DFT results

DFT (r2SCAN) gives Ca3PdCu in P21/m an atomic volume of 25.9 Å³/atom.
r²SCAN+U gives V3O2(BO3) in No. 18 a mean net atomic charge of V from Bader analysis of 1.67 e, a mean net atomic charge of B from Bader analysis of 2.41 e and a mean net atomic charge of O from Bader analysis of -1.48 e.
r²SCAN+rVV10 gives ScPd3(110) covered by NiAl(110) a separation work of 3.61 J/m2, a shortest distance across the interface of 2.57 Å and a work function difference (NiAl minus ScPd3) of 0.318 eV.
DFT (r2SCAN) gives NbV6W5 in Immm a C_abs/V of a small sphere in water (400–700 nm) of 11 μm²/μm³ and a C_abs/V of a small sphere in water (700–1350 nm) of 5.1 μm²/μm³.